La5Al2Ge2 in Cmce by DFT-r2SCAN → net moment 0.00 μB per atom